DFT results

Ti3NiRhIrGa3 in P-6 by r²SCAN → real part of the dielectric constant at a wavelength of 633 nm 9.5, imaginary relative permittivity (2nk) at 633 nm 27
Co3Mn3Sn2O16 in Cm by r²SCAN+U → occupation n_5p per Sn atom 0.8, centroid of the occupied Sn 5p PDOS (E_VBM = 0) -4.21 eV, occupation n_2p per O atom 4.9, centroid of the occupied O 2p PDOS (E_VBM = 0) -2.70 eV
K2PdF6 in P-3m1 by r²SCAN → electron effective mass for density of states calculations 14 m_0, effective conduction band density of states (300 K) 1.3e+21 cm⁻³, energy separation to the next conduction band 0.10 eV, effective mass (holes) 6.8 m_0, density-of-states mass m_d* for holes 14 m_0, valence band effective density of states N_v at 300 K 1.3e+21 cm⁻³
(110) Fe2 In1 Nb1 surface in Fm-3m, 6.4 Å slab by HSE → max. atomic spin moment m_s 3.115 μB
NaHSO4 in P21/c, holes by HSE06 + SOC (remark: The holes are so heavy that they may hop rather than move in bands, which the calculation assumes) → Seebeck coefficient α for a doping density of 1e+18/cm³ at 300 K 804 μV/K, Seebeck coefficient α for a doping density of 1e+19/cm³ at 300 K 606 μV/K, Seebeck coefficient α for a doping density of 1e+20/cm³ at 300 K 407 μV/K, Seebeck coefficient α for a doping density of 1e+21/cm³ at 300 K 204 μV/K
Mg23 Y6 Zn1 in Fm-3m by r²SCAN → average Bader volume of Y 21.6 Å³, average Bader volume of Mg 24.7 Å³, average Bader volume of Zn 36.0 Å³
C1 Si4 Sn1 in Imm2 by GGA-PBEsol → formation energy 0.35 eV per atom
Hf2TiRh3 in P-3m1 by r²SCAN → Fermi-level density of states g(E_F) in the presence of SOC 1.09 per eV per atom, atomisation energy per atom including spin-orbit effects 6.24 eV per atom
Cu2 Ge1 Ni1 O4 in P2/m, T/K = 600 by r²SCAN+U → κ_L,a 7.7 W/m·K, κ_ph ∥ b 8.3 W/m·K, κ_L along c 16 W/m·K
ordered Sr0.75Ca0.25 in C2/m by r²SCAN → NN Sr–Sr separation 4.15 Å, minimum Sr–Ca interatomic distance 4.19 Å
Al4 As8 Ga3 In1 in R3m, constrained to the InGa3Al4P8 lattice by r²SCAN (remark: without LO-TO splitting) → ω_max(Γ) 435 cm⁻¹
Cs1 O2 Tl1 in R-3m by r²SCAN → formation energy -1.05 eV per atom